Simulation summary

CaAuBi in #186
functional: r2SCAN+rVV10
optical dielectric constant (real part, 633 nm): 16
ε_2 at 633 nm: 21

Ba₃Ag₄In₄ in #12
functional: r2SCAN meta-GGA
optical dielectric constant (real part, 633 nm): -7.7
ε_2 at 633 nm: 9.4

ordered Zr₀.₅Ti₁.₅CSb in #156
functional: r2SCAN meta-GGA
optical dielectric constant (real part, 633 nm): -3.6
ε_2 at 633 nm: 20

La₆Se₅ in #12
functional: r2SCAN+rVV10
optical dielectric constant (real part, 633 nm): -2.3
ε_2 at 633 nm: 4.8

TiNi₇ in #225
functional: r2SCAN meta-GGA
optical dielectric constant (real part, 633 nm): -8.2
ε_2 at 633 nm: 28

CuIn2AsSe2 in I-4m2
functional: r2SCAN+rVV10
optical dielectric constant (real part, 633 nm): 9.3
ε_2 at 633 nm: 4.4

ScIrGa5 in P4/mmm
functional: r2SCAN meta-GGA
optical dielectric constant (real part, 633 nm): 0.63
ε_2 at 633 nm: 21

BaYSi₄ in #55
functional: r2SCAN meta-GGA
optical dielectric constant (real part, 633 nm): -4.3
ε_2 at 633 nm: 14

Sr₂PdIn₃ in #8
functional: r2SCAN meta-GGA
optical dielectric constant (real part, 633 nm): -4.1
ε_2 at 633 nm: 22

zirconium disilicide in #70
functional: r2SCAN meta-GGA
optical dielectric constant (real part, 633 nm): 5.3
ε_2 at 633 nm: 24

Mg₃Pd₂AuGa₃ in #189
functional: r2SCAN meta-GGA
optical dielectric constant (real part, 633 nm): -21
ε_2 at 633 nm: 17

Zn₅Ga₆ in #12
functional: r2SCAN meta-GGA
optical dielectric constant (real part, 633 nm): -29
ε_2 at 633 nm: 47